Calculated properties

r2SCAN gives Gd3ScO6 (space group Cmc21) a vibrational entropy at 50 K of 17 J/(mol K), a vibrational entropy at 100 K of 59 J/(mol K), a vibrational entropy at 200 K of 149 J/(mol K), a vibrational entropy at 298 K of 223 J/(mol K), a vibrational entropy at 600 K of 379 J/(mol K) and a vibrational entropy at 1000 K of 502 J/(mol K).
r2SCAN+rVV10 gives BiSeBr (space group Pnma) a vibrational entropy at 50 K of 29.1 J/(mol K), a vibrational entropy at 100 K of 64.8 J/(mol K), a vibrational entropy at 200 K of 111.0 J/(mol K), a vibrational entropy at 298 K of 139.8 J/(mol K), a vibrational entropy at 600 K of 191.4 J/(mol K) and a vibrational entropy at 1000 K of 229.5 J/(mol K).